[DFT-r2SCAN] RaS4W [I4_1/acd]: cell volume (96 atoms) = 3232 Å³
[PET-OMat-S (machine-learned potential)] CaO3Ti [Amm2]: unit cell volume (Z = 2) = 120.3 Å³
[r2SCAN+rVV10] Ag2GaAlS4 [Aem2]: volume of the conventional unit cell = 681.3 Å³, number of formula units Z = 4
[r2SCAN+rVV10] AgSe2Sn [R-3m]: volume of the unit cell (hexagonal axes, Z = 3) = 271.9 Å³
[DFT-PBE] Ag2O6WZr [R-3]: volume of the unit cell (hexagonal axes, Z = 3) = 379.1 Å³
[DFT-r2SCAN] HfNb8 [C2/m]: unit-cell volume (Z = 2) = 332.1 Å³
[DFT-r2SCAN] Al2Li3O12P3 [P1]: volume of the conventional unit cell = 244.8 Å³, number of formula units Z = 1, volume per atom = 12.24 Å³
[DFT-r2SCAN] Ba2Ge [Fm-3m]: unit cell volume (12 atoms) = 515.5 Å³
[DFT (LDA)] CdI2-type Cl2V: cell volume V = 54.87 Å³, number of atoms in the cell = 3, volume per atom = 18.29 Å³
[DFT-r2SCAN] B2Fe5Y [Immm]: volume of the unit cell = 188.3 Å³, number of formula units Z = 2, volume per atom = 11.77 Å³
[DFT (LDA)] AlAs2Ga2Sb [P3m1]: conventional cell volume (Z = 2) = 289.1 Å³
[r2SCAN+rVV10] Na3BaEu2BiSb2 [Amm2]: conventional cell volume = 577.1 Å³, number of formula units Z = 2